First-principles data

We ran r2SCAN+U+rVV10 on Mn2BrCl3 (space group C2/m) and found that its b-axis hole effective mass is 0.56 m_0. We ran r2SCAN+rVV10 on TlSrPS₄ (space group Pnma, No. 62) and found that its b-axis hole effective mass is 0.48 m_0, its hole effective mass along the a axis is 2.9 m_0 and its c-axis hole mass mh,c is 11 m_0. We ran r²SCAN on Tl₂HgF₄ (space group Cmmm, No. 65) and found that its c-axis hole mass mh,c is 0.43 m_0, its b-axis hole effective mass is 0.82 m_0 and its hole effective mass along the a axis is 1.6 m_0. We ran r²SCAN on Sr₂ZnInO₅ (space group Cmc2₁, No. 36) and found that its c-axis hole mass mh,c is 2.3 m_0, its b-axis hole effective mass is 2.4 m_0 and its hole effective mass along the a axis is 2.8 m_0. We ran r2SCAN+rVV10 on CsKEu₂Bi₂ (space group P4mm, No. 99) and found that its m* of holes parallel to the (001) plane is 38 m_0. When Li₂SiTe₃ (space group Cmc2₁, No. 36) is calculated with r2SCAN+rVV10, the c-axis hole mass mh,c is 0.24 m_0, the hole effective mass along the a axis is 2.0 m_0 and the b-axis hole effective mass is 2.0 m_0. When Cs3Rb2NaBr6 (space group C2/m) is calculated with r2SCAN+rVV10, the hole effective mass mh* at 13° to the [101] axis is 3.9 m_0, the hole effective mass mh* at 13° to the [101̄] axis is 4.3 m_0 and the b-axis hole effective mass is 4.4 m_0. We ran r²SCAN on AgCuF₃ (space group P2₁/c, No. 14) and found that its effective mass of holes in the [101̄] direction is 4.5 m_0, its effective mass of holes in the [101] direction is 10 m_0 and its b-axis hole effective mass is 23 m_0. We ran r2SCAN+rVV10 on Rb2NiVS4 (space group Fddd) and found that its hole effective mass along the a axis is 2.0 m_0 and its b-axis hole effective mass is 16 m_0. When K₂CdZn₂S₄ (space group C2/m, No. 12) is calculated with r²SCAN, the b-axis hole effective mass is 0.43 m_0, the c-axis hole mass mh,c is 1.7 m_0 and the effective hole mass mh along the reciprocal axis a* is 21 m_0. When KSnS₃ (space group P1̄, No. 2) is calculated with r2SCAN+rVV10, the hole effective mass mh* at 2° to the [111] axis is 0.85 m_0, the hole effective mass mh* at 13° to the [011̄] axis is 6.3 m_0 and the effective mass of holes at 16° to the a-axis is 14 m_0. When BaPb2(BO3)2 (space group P-3) is calculated with r2SCAN+rVV10, the m* of holes parallel to the (001) plane is 5.2 m_0 and the c-axis hole mass mh,c is 3.9 m_0. We ran r2SCAN+rVV10 on Cs₂PtAs₂S₆ (space group P3̄, No. 147) and found that its m* of holes parallel to the (001) plane is 1.1 m_0 and its c-axis hole mass mh,c is 14 m_0. When CuCrZrS₄ (space group Imma, No. 74) is calculated with r²SCAN, the b-axis hole effective mass is 0.77 m_0, the hole effective mass along the a axis is 0.78 m_0 and the c-axis hole mass mh,c is 0.88 m_0. We ran r²SCAN on RbInO2 (space group R-3m) and found that its m* of holes parallel to the (001) plane is 2.2 m_0 and its c-axis hole mass mh,c is 3.1 m_0. When LaTeF (space group P-6m2) is calculated with r²SCAN, the m* of holes parallel to the (001) plane is 0.85 m_0 and the c-axis hole mass mh,c is 1.1 m_0. When Ca₂CuO₂Br₂ (space group I4/mmm, No. 139) is calculated with r2SCAN+rVV10, the m* of holes parallel to the (001) plane is 0.39 m_0. We ran r2SCAN+U+rVV10 on MnPoI₆ (space group P3̄1m, No. 162) and found that its m* of holes parallel to the (001) plane is 1.5 m_0 and its c-axis hole mass mh,c is 6.7 m_0. We ran r²SCAN on GaSnTaO6 (space group P-31c) and found that its m* of holes parallel to the (001) plane is 9.8 m_0 and its c-axis hole mass mh,c is 1.4 m_0. When AgFeCl₅ (space group C2/c, No. 15) is calculated with r2SCAN+U+rVV10, the m* of holes at 4° from the c-axis is 0.39 m_0 and the effective hole mass along a direction tilted 4° from the normal to the b–c plane is 0.78 m_0. When Zn₃Mn₃(AsO₄)₄ (space group P2₁/c, No. 14) is calculated with r2SCAN+U, the b-axis hole effective mass is 30 m_0 and the m* of holes at 9° from the c-axis is 30 m_0. We ran r²SCAN on LiO₃ (space group Imm2, No. 44) and found that its hole effective mass along the a axis is 2.6 m_0, its b-axis hole effective mass is 18 m_0 and its c-axis hole mass mh,c is 20 m_0. When BaSnGeO₅ (space group C2/c, No. 15) is calculated with r²SCAN, the hole effective mass mh* at 11° to the [101̄] axis is 1.5 m_0, the hole effective mass mh* at 8° to the [101] axis is 4.4 m_0 and the b-axis hole effective mass is 21 m_0. We ran r2SCAN+rVV10 on RbKAuI (space group R3m) and found that its m* of holes parallel to the (001) plane is 2.1 m_0.